compound & space group & functional & remark & CsGaBiH–CsAlBiH mixing energy (P3m1 endmembers as reference) [meV atom⁻¹] \\
\hline
rhombohedral AlBi₃Cs₃Ga₂H₃ & R3 & HISS+SOC & doubtful: the reference from which the result counts may be unsound & 3.080 \\